{"compound": "RbSbP2S6", "space_group": "P21, No. 4", "method": "r2SCAN+rVV10", "S 3p PDOS per atom integrated over occupied states": 4.6, "centre of gravity of the occupied S 3p states with respect to the top of the valence band [eV]": -2.14}
{"compound": "In2CrV3C2", "space_group": "P3m1, No. 156", "method": "r²SCAN", "In 5p PDOS per atom integrated over occupied states": 2.3, "mean energy of the filled indium 5p states measured from the Fermi level [eV]": -3.61, "C 2p PDOS per atom integrated over occupied states": 3.3, "mean energy of the filled carbon 2p states measured from the Fermi level [eV]": -4.56}
{"compound": "AlGaZn2Ba", "space_group": "I-4m2, No. 119", "method": "r²SCAN", "Ga 4p PDOS per atom integrated over occupied states": 2.9, "mean energy of the filled gallium 4p states measured from the Fermi level [eV]": -2.52, "Al 3p PDOS per atom integrated over occupied states": 2.7, "mean energy of the filled aluminum 3p states measured from the Fermi level [eV]": -2.60}
{"compound": "SnCdHgSe4", "space_group": "I-4, No. 82", "method": "r2SCAN+rVV10", "Hg 5d PDOS per atom integrated over occupied states": 10, "centre of gravity of the occupied Hg 5d states with respect to the top of the valence band [eV]": -6.34, "Cd 4d PDOS per atom integrated over occupied states": 10, "centre of gravity of the occupied Cd 4d states with respect to the top of the valence band [eV]": -8.00, "Sn 5s PDOS per atom integrated over occupied states": 1.3, "centre of gravity of the occupied Sn 5s states with respect to the top of the valence band [eV]": -7.97}
{"compound": "NiCo2Ge", "space_group": "I4/mmm, No. 139", "method": "r²SCAN", "Ge 4p PDOS per atom integrated over occupied states": 3.2, "mean energy of the filled germanium 4p states measured from the Fermi level [eV]": -4.90}
{"compound": "Ga2MnF6", "space_group": "C2/c, No. 15", "method": "r2SCAN+U", "F 2p PDOS per atom integrated over occupied states": 5.6, "centre of gravity of the occupied F 2p states with respect to the top of the valence band [eV]": -4.14}
{"compound": "Sn3AlIn2Ni6", "space_group": "Pmm2, No. 25", "method": "r²SCAN", "Al 3p PDOS per atom integrated over occupied states": 2.3, "mean energy of the filled aluminum 3p states measured from the Fermi level [eV]": -3.79, "Sn 5s PDOS per atom integrated over occupied states": 1.5, "mean energy of the filled tin 5s states measured from the Fermi level [eV]": -7.92, "Sn 5p PDOS per atom integrated over occupied states": 2.7, "mean energy of the filled tin 5p states measured from the Fermi level [eV]": -3.83}
{"compound": "Zn4Ga4Al3", "space_group": "P-1", "method": "r²SCAN", "Zn 3d PDOS per atom integrated over occupied states": 9.9, "mean energy of the filled zinc 3d states measured from the Fermi level [eV]": -7.86, "Ga 4s PDOS per atom integrated over occupied states": 1.2, "mean energy of the filled gallium 4s states measured from the Fermi level [eV]": -6.03, "Ga 4p PDOS per atom integrated over occupied states": 2.3, "mean energy of the filled gallium 4p states measured from the Fermi level [eV]": -4.18}
{"compound": "C15H24CrN3", "space_group": "R3, No. 146", "method": "r2SCAN+rVV10", "N 2p PDOS per atom integrated over occupied states": 3.3, "centre of gravity of the occupied N 2p states with respect to the top of the valence band [eV]": -5.06, "H 1s PDOS per atom integrated over occupied states": 0.7, "centre of gravity of the occupied H 1s states with respect to the top of the valence band [eV]": -5.93, "Cr 3d PDOS per atom integrated over occupied states": 4.4, "centre of gravity of the occupied Cr 3d states with respect to the top of the valence band [eV]": -1.47}
{"compound": "Pt6Zn2B", "space_group": "Fm-3m", "method": "r²SCAN", "Pt 5d PDOS per atom integrated over occupied states": 9.0, "mean energy of the filled platinum 5d states measured from the Fermi level [eV]": -3.32, "Zn 3d PDOS per atom integrated over occupied states": 10, "mean energy of the filled zinc 3d states measured from the Fermi level [eV]": -7.01, "B 2p PDOS per atom integrated over occupied states": 2.6, "mean energy of the filled boron 2p states measured from the Fermi level [eV]": -5.98}
{"compound": "C18H16F4N2", "space_group": "P-1, No. 2", "method": "r2SCAN+rVV10", "C 2p PDOS per atom integrated over occupied states": 2.8, "centre of gravity of the occupied C 2p states with respect to the top of the valence band [eV]": -4.80, "H 1s PDOS per atom integrated over occupied states": 0.7, "centre of gravity of the occupied H 1s states with respect to the top of the valence band [eV]": -5.14, "N 2p PDOS per atom integrated over occupied states": 3.5, "centre of gravity of the occupied N 2p states with respect to the top of the valence band [eV]": -2.74}
{"compound": "GdRu4Sn6", "space_group": "I-42m", "method": "r²SCAN", "Gd 5d PDOS per atom integrated over occupied states": 2.0, "mean energy of the filled gadolinium 5d states measured from the Fermi level [eV]": -2.27, "Gd 4f PDOS per atom integrated over occupied states": 7.1, "mean energy of the filled gadolinium 4f states measured from the Fermi level [eV]": -5.43, "Ru 4d PDOS per atom integrated over occupied states": 7.6, "mean energy of the filled ruthenium 4d states measured from the Fermi level [eV]": -1.89}
{"compound": "NpAc2Cs2Se6", "space_group": "C2/m, No. 12", "method": "r2SCAN+rVV10", "Np 5f PDOS per atom integrated over occupied states": 3.9, "centre of gravity of the occupied Np 5f states with respect to the top of the valence band [eV]": -0.60, "Se 4p PDOS per atom integrated over occupied states": 4.7, "centre of gravity of the occupied Se 4p states with respect to the top of the valence band [eV]": -1.34}
{"compound": "Ga10Pb3GeO20", "space_group": "C2/m, No. 12", "method": "r²SCAN", "Ga 4p PDOS per atom integrated over occupied states": 0.8, "centre of gravity of the occupied Ga 4p states with respect to the top of the valence band [eV]": -3.52, "Ge 4s PDOS per atom integrated over occupied states": 0.6, "centre of gravity of the occupied Ge 4s states with respect to the top of the valence band [eV]": -7.46, "Ge 4p PDOS per atom integrated over occupied states": 0.9, "centre of gravity of the occupied Ge 4p states with respect to the top of the valence band [eV]": -4.25}
{"compound": "Pd5RhBa8", "space_group": "I-4, No. 82", "method": "r²SCAN", "Ba 5p PDOS per atom integrated over occupied states": 6.0, "mean energy of the filled barium 5p states measured from the Fermi level [eV]": -13.93, "Rh 4d PDOS per atom integrated over occupied states": 9.1, "mean energy of the filled rhodium 4d states measured from the Fermi level [eV]": -1.40, "Pd 4d PDOS per atom integrated over occupied states": 9.7, "mean energy of the filled palladium 4d states measured from the Fermi level [eV]": -2.59}
{"compound": "BaAgCmSe3", "space_group": "Cmcm, No. 63", "method": "r2SCAN+rVV10", "Ag 4d PDOS per atom integrated over occupied states": 9.8, "centre of gravity of the occupied Ag 4d states with respect to the top of the valence band [eV]": -3.92, "Ba 5p PDOS per atom integrated over occupied states": 6.0, "centre of gravity of the occupied Ba 5p states with respect to the top of the valence band [eV]": -12.82, "Cm 6d orbital occupancy per atom": 2.0, "Cm 5f orbital occupancy per atom": 7.2}
{"compound": "PdCo2Te3", "space_group": "P21/m, No. 11", "method": "r2SCAN+rVV10", "Te 5p PDOS per atom integrated over occupied states": 4.3, "mean energy of the filled tellurium 5p states measured from the Fermi level [eV]": -3.46}
{"compound": "PdTa", "space_group": "P4/nmm, No. 129", "method": "r²SCAN", "Ta 5d PDOS per atom integrated over occupied states": 3.9, "mean energy of the filled tantalum 5d states measured from the Fermi level [eV]": -2.90, "Pd 4d PDOS per atom integrated over occupied states": 9.1, "mean energy of the filled palladium 4d states measured from the Fermi level [eV]": -3.98}
{"compound": "ordered Rb0.5K1.5SeO4", "space_group": "P-3m1, No. 164", "method": "r²SCAN", "Rb 4p PDOS per atom integrated over occupied states": 5.9, "centre of gravity of the occupied Rb 4p states with respect to the top of the valence band [eV]": -8.23, "K 3p PDOS per atom integrated over occupied states": 6.0, "centre of gravity of the occupied K 3p states with respect to the top of the valence band [eV]": -11.31, "Se 4p PDOS per atom integrated over occupied states": 1.4, "centre of gravity of the occupied Se 4p states with respect to the top of the valence band [eV]": -4.67}
{"compound": "BeSr2O3", "space_group": "Cmce, No. 64", "method": "r²SCAN", "O 2p PDOS per atom integrated over occupied states": 5.2, "centre of gravity of the occupied O 2p states with respect to the top of the valence band [eV]": -1.45}
{"compound": "Ga5Pt2Sc4", "space_group": "P2/m, No. 10", "method": "r²SCAN", "Sc 3d PDOS per atom integrated over occupied states": 1.8, "mean energy of the filled scandium 3d states measured from the Fermi level [eV]": -2.28, "Pt 5d PDOS per atom integrated over occupied states": 8.9, "mean energy of the filled platinum 5d states measured from the Fermi level [eV]": -3.93, "Ga 4s PDOS per atom integrated over occupied states": 1.2, "mean energy of the filled gallium 4s states measured from the Fermi level [eV]": -6.39}
{"compound": "Pt9AgZn2", "space_group": "P4/mmm", "method": "r²SCAN", "Pt 5d PDOS per atom integrated over occupied states": 9.0, "mean energy of the filled platinum 5d states measured from the Fermi level [eV]": -3.28, "Ag 4d PDOS per atom integrated over occupied states": 9.8, "mean energy of the filled silver 4d states measured from the Fermi level [eV]": -4.64, "Zn 3d PDOS per atom integrated over occupied states": 10, "mean energy of the filled zinc 3d states measured from the Fermi level [eV]": -7.24}
{"compound": "Eu2(C2O4)(HPO3)2·4H2O", "space_group": "P-1, No. 2", "method": "r²SCAN", "Eu 5d PDOS per atom integrated over occupied states": 1.1, "centre of gravity of the occupied Eu 5d states with respect to the top of the valence band [eV]": -3.49, "Eu 4f PDOS per atom integrated over occupied states": 6.1, "centre of gravity of the occupied Eu 4f states with respect to the top of the valence band [eV]": -0.88, "H 1s PDOS per atom integrated over occupied states": 0.5, "centre of gravity of the occupied H 1s states with respect to the top of the valence band [eV]": -5.48}
{"compound": "K4U5O15(TeO3)2", "space_group": "P-1", "method": "r²SCAN", "Te 5s PDOS per atom integrated over occupied states": 1.3, "centre of gravity of the occupied Te 5s states with respect to the top of the valence band [eV]": -8.48, "Te 5p PDOS per atom integrated over occupied states": 1.9, "centre of gravity of the occupied Te 5p states with respect to the top of the valence band [eV]": -4.47, "O 2p PDOS per atom integrated over occupied states": 4.6, "centre of gravity of the occupied O 2p states with respect to the top of the valence band [eV]": -2.50}